Simulation summary

When a Ti-on-Bi antisite (TiBi) in sillenite Bi12TiO20 is calculated with r2SCAN with HSE06 band edges (remark: further charges may be stable), the number of singly occupied orbitals in the +1 charge state is 0.00 and the number of singly occupied orbitals in the 0 charge state is 1.
When Y2GaSi2 (No. 71) is calculated with r2SCAN meta-GGA, the Vzz at the Y nucleus is 1.78 ×10²¹ V/m², the (Vxx − Vyy)/Vzz at the Y site is 1, the Vzz at the Ga nucleus is -6.53 ×10²¹ V/m², the (Vxx − Vyy)/Vzz at the Ga site is 0.61, the modulus of the gallium nuclear quadrupole coupling e²Qq/h is 27.0 MHz and the position of the highest-frequency peak in the gallium NQR spectrum is 14.3 MHz.
When non-crystalline hafnium barium oxide (Ba/(Hf+Ba) = 0.15) is calculated with r2SCAN+rVV10 (remark: a learned potential made the glass), the dens. is 8.60 g cm⁻³.
We ran r2SCAN+rVV10 on KRhUSe3 (No. 63) and found that its net magnetization is 0.00 Bohr magnetons per atom.
When ordered BBr1.5I1.5 (No. 6) is calculated with DD-RSH-CAM, the calculated bandgap energy is 5.65 eV.
When holes in Pb2O(OH)I (No. 12) is calculated with HSE06 + SOC, the highest power factor normalised by the relaxation time at 300 K is 17 ×10¹⁰ W/(m K² s), the highest power factor normalised by the relaxation time at 600 K is 33 ×10¹⁰ W/(m K² s) and the highest power factor normalised by the relaxation time at 900 K is 43 ×10¹⁰ W/(m K² s).
We ran HSE06 hybrid DFT on In4Ga2P3As3 (No. 156) (P = 3 GPa) and found that its frequency of the lowest Γ-point optical mode (negative values denote imaginary frequencies) is 32.36 cm⁻¹.
When MgAg4Sb (No. 12) is calculated with r2SCAN meta-GGA (remark: metallic, and in good metals electrons carry most of the heat), the ratio of bulk modulus to shear modulus is 3.99, the longitudinal speed of sound is 3.50 km/s, the transverse sound velocity is 1.52 km/s, the mean sound speed is 1.71 km/s, the Debye characteristic temperature is 191 K and the minimum lattice thermal conductivity κ_min is 0.51 W/mK.